DFT results

* In₃SiCN₃ (Pm): PBEsol conventional cell volume 110.3 Å³, number of formula units Z 1
* Sc₂AgAu (Fm-3m): r2SCAN unit-cell volume 312.8 Å³, number of formula units Z 4